Simulation summary

When CdGaPS [R3m] is calculated with r²SCAN, the rms vibrational amplitude of cadmium in the c direction at 298 K is 0.105 angstrom, the Cd RMS displacement ⊥ c at 298 K is 0.124 angstrom, the rms vibrational amplitude of gallium in the c direction at 298 K is 0.094 angstrom, the Ga RMS displacement ⊥ c at 298 K is 0.091 angstrom, the rms vibrational amplitude of phosphorus in the c direction at 298 K is 0.092 angstrom and the P RMS displacement ⊥ c at 298 K is 0.086 angstrom.
When Sr2CaAl2P4 [C2/m] is calculated with r²SCAN, the √⟨u_a²⟩ of Sr at 298 K is 0.104 angstrom, the b-axis RMS displacement of Sr at 298 K is 0.103 angstrom, the rms vibrational amplitude of strontium in the c direction at 298 K is 0.107 angstrom, the √⟨u_a²⟩ of Ca at 298 K is 0.095 angstrom, the b-axis RMS displacement of Ca at 298 K is 0.087 angstrom and the rms vibrational amplitude of calcium in the c direction at 298 K is 0.092 angstrom.
We ran r2SCAN+U on BaMn3(P2O7)2 [P21/c] and found that its √⟨u_a²⟩ of Ba at 298 K is 0.085 angstrom, its b-axis RMS displacement of Ba at 298 K is 0.106 angstrom, its rms vibrational amplitude of barium in the c direction at 298 K is 0.084 angstrom, its √⟨u_a²⟩ of Mn at 298 K is 0.083 angstrom, its b-axis RMS displacement of Mn at 298 K is 0.088 angstrom and its rms vibrational amplitude of manganese in the c direction at 298 K is 0.085 angstrom.
We ran r2SCAN+rVV10 on AcSI [R-3m] and found that its rms vibrational amplitude of actinium in the c direction at 298 K is 0.119 angstrom, its Ac RMS displacement ⊥ c at 298 K is 0.098 angstrom, its rms vibrational amplitude of sulfur in the c direction at 298 K is 0.122 angstrom, its S RMS displacement ⊥ c at 298 K is 0.102 angstrom, its rms vibrational amplitude of iodine in the c direction at 298 K is 0.123 angstrom and its I RMS displacement ⊥ c at 298 K is 0.135 angstrom.